Crystal; Space group; Method; Remark; Formation enthalpy [eV/atom]
trigonal SbB7P6As2; P3m1; HSE; doubtful: it includes the strain energy of another functional's geometry; -0.30